DFT results

We ran r2SCAN meta-GGA on CdHgS2 [Cm] and found that its unit-cell volume is 413.2 Å³ and its number of formula units Z is 4.
When SrSnN [P4/nmm] is calculated with rVV10, the unit-cell volume (Z = 2) is 130.8 Å³.
We ran r2SCAN+rVV10 on Ca4Nb6O19 [I23] and found that its unit-cell volume (Z = 2) is 780.1 Å³.
We ran r2SCAN meta-GGA on Cu2Ag6Zn3Si2 [Pmma] and found that its unit-cell volume (26 atoms) is 402.2 Å³.
We ran RPBE on chalcopyrite copper indium sulfide [I-42d] and found that its unit-cell volume is 362.7 Å³ and its number of atoms in the cell is 16.
We ran PBE+D3(BJ) on VReS4 [P-3m1] and found that its unit-cell volume (12 atoms) is 196.6 Å³.
When LaZrPd2Sb2 [P-3m1] is calculated with r2SCAN+SOC, the unit-cell volume is 136.0 Å³ and the number of atoms in the cell is 6.
We ran HSE06 hybrid DFT on SrIr3O6 [C2/m] and found that its unit-cell volume is 282.2 Å³ and its number of formula units Z is 2.
When Cu2ZnGaTe4 [I-42m] is calculated with r2SCAN+rVV10, the unit-cell volume is 424.5 Å³ and the number of formula units Z is 2.
We ran r2SCAN+rVV10 on Ba2SrSn2Sb4 [C2/m] and found that its unit-cell volume (18 atoms) is 633.5 Å³.
We ran WC on Ca4AsS2Cl [I4/mmm] and found that its unit-cell volume (16 atoms) is 379.6 Å³.
We ran PET-OMat-S (machine-learned potential) on Ba2HfReO6 [P4/mmm] and found that its unit-cell volume (Z = 1) is 141.5 Å³.